compound & symmetry & functional & result \\
\hline
TaReS2Te2 & Imm2, No. 44 & MACE-MPA-0 (machine-learned potential) & cell volume 558.4 Å³; number of atoms in the cell 24 \\
Ta8NiPd intermetallic & P4/mmm, No. 123 & r2SCAN & cell volume 169.8 Å³; number of atoms in the cell 10 \\
titanium vanadium oxide (TiVO4) & I-4m2, No. 119 & MS0 & cell volume (Z = 2) 134.0 Å³; volume per atom 11.17 Å³ \\
LiScAgAl intermetallic & I-4m2, No. 119 & Hartree-Fock+SOC & cell volume 148.9 Å³; number of atoms in the cell 8 \\
zirconium monogermanide (ZrGe) & Cmcm, No. 63 & r2SCAN & cell volume 150.1 Å³; number of formula units Z 4 \\
scandium plutonium oxide (ScPuO4) & R-3m, No. 166 & r2SCAN & cell volume (hexagonal axes) 209.0 Å³; number of atoms in the cell 18 \\
tantalum titanium silicide (TaTiSi) & I4/mmm, No. 139 & HSE03 & cell volume (12 atoms) 186.3 Å³ \\
La2AuTl intermetallic & Amm2, No. 38 & r2SCAN & cell volume (8 atoms) 243.1 Å³; volume per atom 30.39 Å³ \\
Cd2Ir2Al3Sn intermetallic & Cm, No. 8 & PET-MAD-S 1.6 (machine-learned potential) & cell volume 289.1 Å³; number of atoms in the cell 16 \\
Heusler Pd2HfGa & - & BEEF-vdW & cell volume (Z = 4) 269.3 Å³ \\
wurtzite indium(III) phosphide & P6_3mc, No. 186 & r2SCAN & cell volume 103.0 Å³; number of formula units Z 2; volume per atom 25.76 Å³ \\
NbCu2 & Fd-3m & r2SCAN & cell volume 328.2 Å³; number of formula units Z 8 \\
Sn2Si3 & Imm2 & PET-OMAD-S (machine-learned potential) & cell volume (20 atoms) 505.6 Å³ \\
MnNiPd2 & I4/mmm & r2SCAN & cell volume (Z = 2) 110.5 Å³ \\
MnP-type zirconium monotelluride & Pnma, No. 62 & PBE & cell volume (Z = 4) 198.4 Å³ \\
CoTi7V16O32 & I-42m & r2SCAN+U & cell volume 1230 Å³; number of formula units Z 2 \\